With r2SCAN + spin-orbit coupling, we obtain for electrons in the conduction band of LaP7 in P2_1/c (remark: The undoped crystal's own electrons and holes change the coefficient by 10 μV/K or more up to 10¹⁸ per cm³ at 900 K, and the second set's often at heavier doping and lower temperature too. Those values hang on the gap, and on giving electrons and holes the same relaxation time. r2SCAN usually makes a gap too narrow. HSE06 gives these bands a gap of 1.43 eV) a maximum power factor per unit relaxation time (PF/τ) at 300 K of 8.1 ×10¹⁰ W/(m K² s), a maximum power factor per unit relaxation time (PF/τ) at 600 K of 20 ×10¹⁰ W/(m K² s) and a maximum power factor per unit relaxation time (PF/τ) at 900 K of 29 ×10¹⁰ W/(m K² s).
Calculations on electrons in the conduction band of Ba3Zn2As4 in C2/m with r2SCAN + spin-orbit coupling (remark: The undoped crystal's own electrons and holes change the coefficient by 10 μV/K or more up to 10²⁰ per cm³ at 300 K, up to 10²⁰ at 600 K and up to 10²⁰ at 900 K, and the second set's often at heavier doping and lower temperature too. Those values hang on the overlap, and on giving electrons and holes the same relaxation time. r2SCAN can close a real gap. HSE06 gives these bands no gap) yield a maximum power factor per unit relaxation time (PF/τ) at 300 K of 3.1 ×10¹⁰ W/(m K² s), a maximum power factor per unit relaxation time (PF/τ) at 600 K of 5.0 ×10¹⁰ W/(m K² s) and a maximum power factor per unit relaxation time (PF/τ) at 900 K of 7.7 ×10¹⁰ W/(m K² s).
Calculations on hole carriers in Li2Ta4O11 in R-3c with HSE06 + spin-orbit coupling yield a maximum power factor per unit relaxation time (PF/τ) at 300 K of 6.8 ×10¹⁰ W/(m K² s), a maximum power factor per unit relaxation time (PF/τ) at 600 K of 17 ×10¹⁰ W/(m K² s) and a maximum power factor per unit relaxation time (PF/τ) at 900 K of 21 ×10¹⁰ W/(m K² s).
With r2SCAN + spin-orbit coupling, we obtain for electrons in Na2MgPb in P63/mmc (remark: The undoped crystal's own electrons and holes change the coefficient by 10 μV/K or more up to 10²⁰ per cm³ at 300 K, up to 10²⁰ at 600 K and up to 10²⁰ at 900 K, and the second set's often at heavier doping and lower temperature too. Those values, of which some even have their sign reversed, hang on the overlap, and on giving electrons and holes the same relaxation time. r2SCAN can close a real gap. HSE06 gives these bands no gap) a maximum power factor per unit relaxation time (PF/τ) at 300 K of 9.9 ×10¹⁰ W/(m K² s), a maximum power factor per unit relaxation time (PF/τ) at 600 K of 32 ×10¹⁰ W/(m K² s) and a maximum power factor per unit relaxation time (PF/τ) at 900 K of 56 ×10¹⁰ W/(m K² s).
With r2SCAN + spin-orbit coupling, we obtain for holes in InAl2Sb3 in Cc (remark: The undoped crystal's own electrons and holes change the coefficient by 10 μV/K or more up to 10¹⁸ per cm³ at 900 K, and the second set's often at heavier doping and lower temperature too. Those values hang on the gap, and on giving electrons and holes the same relaxation time. r2SCAN usually makes a gap too narrow. HSE06 gives these bands a gap of 1.39 eV) a maximum power factor per unit relaxation time (PF/τ) at 300 K of 5.1 ×10¹⁰ W/(m K² s), a maximum power factor per unit relaxation time (PF/τ) at 600 K of 16 ×10¹⁰ W/(m K² s) and a maximum power factor per unit relaxation time (PF/τ) at 900 K of 32 ×10¹⁰ W/(m K² s).
Calculations on hole carriers in Rb3Cd2Cl7 in I4/mmm with r2SCAN + spin-orbit coupling yield a maximum power factor per unit relaxation time (PF/τ) at 300 K of 26 ×10¹⁰ W/(m K² s), a maximum power factor per unit relaxation time (PF/τ) at 600 K of 33 ×10¹⁰ W/(m K² s) and a maximum power factor per unit relaxation time (PF/τ) at 900 K of 37 ×10¹⁰ W/(m K² s).
Calculations on holes in C5H6BiCl4N in Cc with r2SCAN + spin-orbit coupling yield a maximum power factor per unit relaxation time (PF/τ) at 300 K of 9.1 ×10¹⁰ W/(m K² s), a maximum power factor per unit relaxation time (PF/τ) at 600 K of 18 ×10¹⁰ W/(m K² s) and a maximum power factor per unit relaxation time (PF/τ) at 900 K of 19 ×10¹⁰ W/(m K² s).
Calculations on electrons in the conduction band of Lu2O2(O2) in C2/m with r2SCAN + spin-orbit coupling yield a maximum power factor per unit relaxation time (PF/τ) at 300 K of 18 ×10¹⁰ W/(m K² s), a maximum power factor per unit relaxation time (PF/τ) at 600 K of 39 ×10¹⁰ W/(m K² s) and a maximum power factor per unit relaxation time (PF/τ) at 900 K of 50 ×10¹⁰ W/(m K² s).